SrTa<sub>3</sub>O<sub>6</sub> (Immm) was studied in r2SCAN (remark: only rough, in a semimetal), where its middle principal plasma frequency normalised by the highest equals 0.63.
HfPdCuIn (F-43m) was studied in r2SCAN+rVV10, where its middle principal plasma frequency normalised by the highest equals 1, its solar-weighted absorptance of a planar surface equals 49 %, its daylight transmittance at a film thickness of 200 nm equals 0.00 %, its −Re(ε)/Im(ε) at a wavelength of 555 nm equals 0.00, its reflectance (555 nm) equals 43 % and its difference in reflectivity between polarization directions at a wavelength of 555 nm equals 0 points.
Within r2SCAN, La<sub>4</sub>ON<sub>2</sub> (R-3m) is found to have a middle principal plasma frequency normalised by the highest of 1, a solar-weighted absorptance of a planar surface of 48 %, a daylight transmittance at a film thickness of 10 nm of 73 %, a −Re(ε)/Im(ε) at a wavelength of 633 nm of 0.74, a reflectance (633 nm) of 53 % and a difference in reflectivity between polarization directions at a wavelength of 633 nm of 2 points.
Within r2SCAN, MgIn<sub>8</sub> (I4/mmm) is found to have a middle principal plasma frequency normalised by the highest of 1, a solar-weighted absorptance of a planar surface of 10 %, a daylight transmittance at a film thickness of 10 nm of 15 %, a −Re(ε)/Im(ε) at a wavelength of 633 nm of 2.77, a reflectance (633 nm) of 90 % and a difference in reflectivity between polarization directions at a wavelength of 633 nm of 1 points.
Within r2SCAN, CaY<sub>6</sub>SbS<sub>7</sub> (F-43m) is found to have a middle principal plasma frequency normalised by the highest of 1, a solar-weighted absorptance of a planar surface of 64 %, a daylight transmittance at a film thickness of 200 nm of 11 %, a −Re(ε)/Im(ε) at a wavelength of 555 nm of 0.00, a reflectance (555 nm) of 10 % and a difference in reflectivity between polarization directions at a wavelength of 555 nm of 0 points.
Within r2SCAN, NiZnGa2 (P42/mnm) is found to have a middle principal plasma frequency normalised by the highest of 0.68, a solar-weighted absorptance of a planar surface of 38 %, a daylight transmittance at a film thickness of 10 nm of 16 %, a −Re(ε)/Im(ε) at a wavelength of 532 nm of 0.29, a reflectance (532 nm) of 61 % and a difference in reflectivity between polarization directions at a wavelength of 532 nm of 5 points.